Calculations on Mo$_{2}$Ti$_{2}$C$_{3}$ (C2/m) ((001)-plane biaxial strain: +0.75%) with PBEsol+DMFT yield a γ$_{el}$ of 6.769 mJ/(mol K²). With PBEsol, we obtain for MgZrPdAg (F-43m) a lowest Γ-point phonon frequency excluding acoustic modes (imaginary reported as negative) of 81.84 cm^-1, a mean coefficient of linear thermal expansion at T = 300 K of 12.27 ppm/K, a thermodynamic Grüneisen parameter γ$_{th}$ at 300 K of 1.922, a Cp (300 K) of 99.20 J/(mol K) and an entropy S at T = 298.15 K of 157.20 J/(mol K). With PBEsol+DMFT, we obtain for HfVS2Te2 (P-3m1) (on the lattice of HfSnS2Te2) a γ$_{el}$ of 102.66 mJ/(mol K²). With PBEsol+DMFT, we obtain for the B19 PtV(001) surface (Pmma) (film thickness 4.7 Å) a γ$_{el}$ of 9.538 mJ/(mol K²). With r2SCAN, we obtain for GaIn$_{2}$La$_{3}$ (P$\bar{3}$m1) a hull distance of 52 meV per atom, an atomization energy per atom of 3.86 eV per atom, a density of states at the Fermi level of 0.44 per eV per atom, a bare linear specific-heat coefficient γ$_{b}$ of 6.30 mJ/(mol K²) and a ρ of 6.69 g/cm³. Calculations on InPt$_{4}$Sm (F$\bar{4}$3m) with r2SCAN (remark: 4f levels left out) yield a hull distance of 0.0 meV per atom, a density of states at the Fermi level of 0.56 per eV per atom, a bare linear specific-heat coefficient γ$_{b}$ of 7.86 mJ/(mol K²), a ρ of 15.67 g/cm³ and a spin-orbit-corrected formation energy per atom of -0.858 eV per atom. With PBEsol+DMFT, we obtain for GaFeCr$_{2}$N (P4/mmm) ((001)-plane biaxial strain: -1.2%) a γ$_{el}$ of 32.420 mJ/(mol K²). With r2SCAN, we obtain for AgAlSiS4 (I-4) a lowest Γ-point phonon frequency excluding acoustic modes (imaginary reported as negative) of 66.36 cm^-1, a mean coefficient of linear thermal expansion at T = 300 K of 9.664 ppm/K, a thermodynamic Grüneisen parameter γ$_{th}$ at 300 K of 0.769, a Cp (300 K) of 149.38 J/(mol K) and an entropy S at T = 298.15 K of 189.98 J/(mol K). Calculations on RhNi (P4/mmm) with PET-OMAD-S (machine-learned potential) yield an entropy S at T = 298.15 K of 58.58 J/(mol K). Calculations on NiCa$_{4}$O$_{5}$ (R$\bar{3}$m) with PET-OMat, harmonic, at constant volume, on a structure that the potential relaxed and DFT didn't yield a harmonic heat capacity at 298 K by a learned potential of 212 J/(mol K). With PBEsol, we obtain for AgScSe$_{2}$ (P$\bar{3}$m1) an entropy S at T = 298.15 K of 159.68 J/(mol K). With r2SCAN, we obtain for CuCa$_{2}$Sr (Cmcm) a hull distance of 61 meV per atom, an atomization energy per atom of 2.47 eV per atom, a density of states at the Fermi level of 0.92 per eV per atom, a bare linear specific-heat coefficient γ$_{b}$ of 8.64 mJ/(mol K²) and a ρ of 2.71 g/cm³. Calculations on Rb2CaNp3O12 (C2/m) with r2SCAN yield a hull distance of 73 meV per atom, an atomization energy per atom of 5.59 eV per atom, a density of states at the Fermi level of 0.59 per eV per atom, a bare linear specific-heat coefficient γ$_{b}$ of 25.0 mJ/(mol K²), a ρ of 5.52 g/cm³ and a spin-orbit-corrected formation energy per atom of -2.828 eV per atom. Calculations on Ni2Al3 with Ga on 4 of 12 Al sites with r2SCAN yield a ΔV/V on formation from the elements of -6.50 %, a formation energy (E$_{form}$) of -0.5816 eV/atom and a reaction energy for formation from competing phases of -0.0118 eV/atom. With PBEsol+DMFT, we obtain for the Cr$_{2}$Ti$_{2}$CN$_{3}$(11$\bar{2}$0) surface (R$\bar{3}$m) (film thickness 4.4 Å) a γ$_{el}$ of 24.336 mJ/(mol K²). Calculations on IO2F (P212121) with r²SCAN+rVV10 yield an isochoric heat capacity C$_{V}$ at T = 50 K of 18.4 J/(mol K), an isochoric heat capacity C$_{V}$ at T = 100 K of 40.8 J/(mol K), an isochoric heat capacity C$_{V}$ at T = 200 K of 66.0 J/(mol K), an isochoric heat capacity C$_{V}$ at T = 298 K of 78.8 J/(mol K), an isochoric heat capacity C$_{V}$ at T = 600 K of 92.8 J/(mol K) and an isochoric heat capacity C$_{V}$ at T = 1000 K of 97.2 J/(mol K).